orthorhombic Pb8ZrTi7O32 (space group #42)
functional: HSE06
unit cell volume: 2331 Å³
number of formula units Z: 4
volume per atom: 12.14 Å³

orthorhombic SnTe (space group #62)
functional: rev-vdW-DF2
unit cell volume (Z = 4): 257.1 Å³